DFT results

tetracalcium aluminoferrite (space group Ima2, no. 46) / r2SCAN+U / formation energy: -2.92 eV atom⁻¹; vs experimental value: formation enthalpy = -5066.8 kJ/mol for Ca4Al2Fe2O10, or -2.9175 eV/atom (298 K)
copper(I) chloride (space group P4/nmm, no. 129) / MACE-MPA-0 (machine-learned potential) / formation energy: -0.46 eV atom⁻¹; vs experimental value: CuCl (F-43m): formation enthalpy = -33 kcal/mol (298 K)
RuPd3 (space group Pm-3m, no. 221) / PET-OMAD-S (machine-learned potential) / formation energy: 0.22 eV atom⁻¹
NaCu3TiSe4 (space group P-43m, no. 215) / hybrid DFT (HSE06) / formation energy: -0.85 eV atom⁻¹
TiPtGa (space group P6_3/mmc, no. 194), NSP calculation / DFT (r2SCAN) / formation energy: -0.89 eV atom⁻¹
zirconium monogermanide (space group Fm-3m, no. 225) / DFT (PBEsol) / formation energy: -0.81 eV atom⁻¹
titanium trichloride (space group C2/m, no. 12) / r2SCAN+rVV10 / formation energy: -1.99 eV atom⁻¹; vs experimental value: TiCl3 (phase not stated): formation enthalpy = -172.3 kcal/mol (298 K, reduction equilibria)
NiIr3Ge2Si2 (space group Fmm2, no. 42) / DFT (PBE) / formation energy: -0.31 eV atom⁻¹
T′-La2PdO4 (space group I4/mmm) / DFT (r2SCAN) / formation energy: -2.82 eV atom⁻¹
NaTaTe2 (space group P2_1/m, no. 11) / r2SCAN+rVV10 / formation energy: -0.63 eV atom⁻¹
Y6FeSb2 (space group Pmm2, no. 25) / DFT (r2SCAN) / formation energy: -0.63 eV atom⁻¹
Zr2NbIn (space group P4/mmm) / r2SCAN+rVV10 / formation energy: -0.23 eV atom⁻¹